Simulation summary

- CrSn(PO4)2 [P21/m]: r²SCAN+U root-mean-square displacement of phosphorus atoms along a at 298 K 0.081 Å, square root of the b-axis mean-square displacement of P at 298 K 0.074 Å, r.m.s. amplitude of thermal vibration of P along the c-axis at T = 298 K 0.070 Å, root-mean-square displacement of oxygen atoms along a at 298 K 0.095 Å, square root of the b-axis mean-square displacement of O at 298 K 0.099 Å, r.m.s. amplitude of thermal vibration of O along the c-axis at T = 298 K 0.094 Å